When the (010) surface of AgZnInTe3 [Cm] is calculated with the study of adsorption in HSE06+D4 (starting from r2SCAN+rVV10's structures), the adsorption energy of CO by HSE06+D4 is -0.35 eV.